According to r²SCAN+rVV10, amorphous aluminum tellurium oxide (Te/(Al+Te) = 0.25) (remark: a learned potential made the glass; this method failed its lab check; its conductivities tend to be low) has a Allen-Feldman thermal conductivity (100 K) of 0.399 W/(m K), a Allen-Feldman thermal conductivity (150 K) of 0.603 W/(m K), a Allen-Feldman thermal conductivity (200 K) of 0.759 W/(m K), a Allen-Feldman thermal conductivity (250 K) of 0.875 W/(m K), a Allen-Feldman thermal conductivity (400 K) of 1.07 W/(m K) and a Allen-Feldman thermal conductivity (500 K) of 1.13 W/(m K).
At the r2SCAN level, monoclinic Rb$_2$WO$_2$F$_4$ (C2/m) shows a formation energy of -2.8 eV per atom.
At the PBEsol level, rhombohedral BaSrAgGe (R3m) shows a lowest optical phonon at the zone centre (negative if imaginary) of 64.64 cm⁻¹.
According to r2SCAN, Mg4Ag5In (P4/mmm) has a wavelength (dip in reflectance) of 740 nm and a reflectance (dip in reflectance) of 69 %.
At the r²SCAN with HSE06 band edges level, a C dopant on a N site (CN) in α-Ge$_3$N$_4$ (site at 0 0 0.3, multiplicity 2, Wyckoff letter a) shows an emission width at 300 K (hole capture at charge -1) of 0.54 eV.
At the r²SCAN+rVV10 level, trigonal CaPa$_2$S$_6$ (P$\bar{3}$1m) shows a calculated least direct gap with spin-orbit coupling of 1.83 eV.
According to Stillinger-Weber (force field), rhombohedral ordered Hg$_{0.2}$Zn$_{0.8}$Se$_{0.4}$Te$_{0.6}$ (R3m) has a volume of 27 Å³ per atom.
At the the study of doping limits (r²SCAN, against HSE06's band edges) level, CuAlMo2O8 (P-1) shows a n-type doping limit below the conduction-band bottom of 1.50 eV.
According to HSE06, amorphous silicon scandium tantalum oxide (Sc/(Si+Sc+Ta) = 0.25, Ta/(Si+Sc+Ta) = 0.1) (remark: a learned potential made the glass) has a calculated gap with tail states of 5.213 eV.
According to r²SCAN+rVV10, ML SnS in contact with Co(0001) (remark: the sheet didn't stay whole) has a unrelaxed work of separation of 2.61 J/m², a spacing of 2.25 Å, a work function of the contact of 5.06 eV and a change of vacuum level on adding the sheet of -0.813 eV.
At the HSE06 level, a S antisite on the O site (SO) in monoclinic Y$_3$ONS$_2$ (C2/m) shows a transition level above valence band (+2/+1) of 0.23 eV, a transition level below conduction band (+2/+1) of 3.00 eV, a transition level above valence band (+1/0) of 0.51 eV and a transition level below conduction band (+1/0) of 2.72 eV.
According to r2SCAN, Nb3VIr4 (P2/m) has a resistivity times mean free path along worst axis of 11.4 ×10⁻¹⁶ Ω m² and a spin polarisation of current of -3 %.
At the rVV10 level, monoclinic Hf$_2$SnPtSe$_8$ (P2/m) (uniaxially strained by -2.4% along [100]) shows a lowest optical phonon at the zone centre (negative if imaginary) of -63.78 cm⁻¹.
According to r²SCAN+rVV10 with HSE06 band edges, Im$\bar{3}$m W(100) on an I4/mmm Ba$_4$As$_2$O(001) substrate (remark: this method failed a lab check: a barrier's change between two metals on one substrate) has an electron barrier of -0.04 eV and a hole barrier of 1.18 eV.
According to r2SCAN, Sr8AgZn2 (C2/m) has a log moment slope with log volume of 0.35 and a hydrostatic bulk modulus of 16.8 GPa.
At the PBEsol level, a Zn dopant on a Ge site (ZnGe) in monoclinic Mg$_2$Co$_2$Ge (C2/m) (1 out of 6) shows a substitution energy of 0.7 eV.